DFT results

formula  space group  method  remark  result
Sn2CuPd  P-3m1  r2SCAN  -  E_above_hull 8 meV atom⁻¹; E_coh 3.87 eV atom⁻¹; density of states at the Fermi energy 0.31 per eV per atom; bare Sommerfeld coefficient 2.96 mJ/(mol K²); density 8.75 g/cc; formation energy E_f calculated with spin–orbit coupling (SOC) -0.241 eV atom⁻¹
SrSiN2  P2_1/c  r2SCAN  -  phonon contribution to the entropy (T = 50 K) 6.0 J/(mol K); phonon contribution to the entropy (T = 100 K) 20.8 J/(mol K); phonon contribution to the entropy (T = 200 K) 49.2 J/(mol K); phonon contribution to the entropy (T = 298 K) 73.6 J/(mol K); phonon contribution to the entropy (T = 600 K) 128.8 J/(mol K); phonon contribution to the entropy (T = 1000 K) 176.0 J/(mol K)
melt-quenched amorphous Al31.6Si11.1O32.7N24.6  -  r2SCAN+rVV10  a learned potential made the glass  lattice vibrational entropy at 300 K 1.47 k_B per atom; zero point energy EZP 97.3 meV atom⁻¹
V2Ru5Rh  I4/mmm  r2SCAN  -  E_above_hull 85 meV atom⁻¹; E_coh 5.93 eV atom⁻¹; density of states at the Fermi energy 1.01 per eV per atom; bare Sommerfeld coefficient 18.96 mJ/(mol K²); density 10.97 g/cc
Mn2Zr3Si3  Cmcm  r2SCAN  -  E_above_hull 44 meV atom⁻¹; E_coh 5.47 eV atom⁻¹; density of states at the Fermi energy 0.35 per eV per atom; bare Sommerfeld coefficient 6.64 mJ/(mol K²); density 5.83 g/cc
Ce2Li2As2O  I4/mmm  r2SCAN  -  E_above_hull 30 meV atom⁻¹; E_coh 4.64 eV atom⁻¹; density of states at the Fermi energy 0.48 per eV per atom; bare Sommerfeld coefficient 7.91 mJ/(mol K²); density 5.49 g/cc
NaErSe2  R-3m  r2SCAN  -  Cv (T = 50 K) 38.0 J/(mol K); Cv (T = 100 K) 74.4 J/(mol K); Cv (T = 200 K) 92.4 J/(mol K); Cv (T = 298 K) 96.4 J/(mol K); Cv (T = 600 K) 98.8 J/(mol K); Cv (T = 1000 K) 99.6 J/(mol K)
AuCu6Rh  P4/mmm  r2SCAN  -  E_above_hull 7 meV atom⁻¹; E_coh 4.04 eV atom⁻¹; density of states at the Fermi energy 0.43 per eV per atom; bare Sommerfeld coefficient 8.08 mJ/(mol K²); density 11.25 g/cc; formation energy E_f calculated with spin–orbit coupling (SOC) -0.020 eV atom⁻¹